DFT (r2SCAN) run on CuInAl in P4/nmm finished: CIELAB lightness L* = 82, color coordinate a* = -5, b* value = -13, C* (CIELAB color) = 14
DFT (r2SCAN) run on hexagonal ZrNbB4 in #191 finished: free-carrier plasma energy without interband screening = 7.01 eV, minimum Drude plasma frequency over polarization directions = 6.58 eV, first (lowest) plasmon energy = 22.01 eV, plasmonic quality factor −ε1/ε2 at 633 nm = 0.53, solar energy absorption of an opaque layer = 36 %, daylight transmittance of a 10 nm film = 32 %
DFT (r2SCAN) run on trigonal Au10Ga2Al33N35 in #156 finished: net magnetization = 0.01 μ_B/atom
DFT (r2SCAN) run on hexagonal W4Fe3 in #191 finished: average volume per atom = 13.8 Å³ per atom